At the DFT (r2SCAN) level, sodalite-type Sr4Al6O12Te shows a S_vib(50 K) of 55 J/(mol K), a S_vib(100 K) of 156 J/(mol K), a S_vib(200 K) of 340 J/(mol K), a S_vib(298 K) of 490 J/(mol K), a S_vib(600 K) of 819 J/(mol K) and a S_vib(1000 K) of 1092 J/(mol K).
According to r²SCAN+U, LiCeO2 in P21/c, monoclinic has a S_vib(50 K) of 5.2 J/(mol K), a S_vib(100 K) of 20.4 J/(mol K), a S_vib(200 K) of 56.0 J/(mol K), a S_vib(298 K) of 85.6 J/(mol K), a S_vib(600 K) of 148.0 J/(mol K) and a S_vib(1000 K) of 197.2 J/(mol K).
At the DFT (r2SCAN) level, CuAuGa2O4 in P-6m2, hexagonal shows a S_vib(50 K) of 15.2 J/(mol K), a S_vib(100 K) of 49.6 J/(mol K), a S_vib(200 K) of 116.8 J/(mol K), a S_vib(298 K) of 172.8 J/(mol K), a S_vib(600 K) of 294.4 J/(mol K) and a S_vib(1000 K) of 392.0 J/(mol K).
At the r²SCAN+U level, InTiF6 in P-1, triclinic shows a S_vib(50 K) of 18.4 J/(mol K), a S_vib(100 K) of 60.0 J/(mol K), a S_vib(200 K) of 140.0 J/(mol K), a S_vib(298 K) of 203.2 J/(mol K), a S_vib(600 K) of 329.6 J/(mol K) and a S_vib(1000 K) of 428.8 J/(mol K).